DFT results

tetragonal GeO2, As atom occupying a Ge lattice site neighboring an O vacancy defect; HSE06 hybrid DFT; μ_spin(q = +3): 0 Bohr magnetons; μ_spin(q = +1): 0 Bohr magnetons; μ_spin(q = -1): 0 Bohr magnetons
Mg2SiO4 (space group Fd-3m), interstitial O; r2SCAN with HSE06 band edges (remark: further charges may be stable); emission linewidth at 300 K for hole capture by the -2 charge state: 0.78 eV
TlTeS (space group Cmcm), under 4.5 GPa pressure; HSE06 hybrid DFT (remark: doubtful: it relaxed to a cell whose proportions differ from the given one's by over 8%); lowest optical phonon frequency at Γ (imaginary shown as negative): 31.50 cm-1
TiNiRhSn (space group I-4m2); r2SCAN meta-GGA; DOS at EF: 0.19 per eV per atom
MnB2 (space group Cmmm); optB88-vdW (remark: not the ground state); computed Eg: 0.00 eV; vs experiment: MnB2 (P6/mmm): band gap = 0 eV (a metal, no gap)
A15 Zr3Au (space group Pm-3n), (211) surface, ending in Zr over ZrAu; r2SCAN meta-GGA; surface energy σ: 1.83 J m-2
Sc3IrGa2Al3 (space group P-62m); r2SCAN meta-GGA; average Bader volume per Sc atom: 11.6 Å3; average Bader volume per Ir atom: 37.0 Å3; average Bader volume per Ga atom: 28.8 Å3; average Bader volume per Al atom: 9.5 Å3
LaSc3As4 (space group Cmmm); DFT (PBEsol); average DOS within approximately ±0.4 eV of the Fermi level: 0.170 states/eV per atom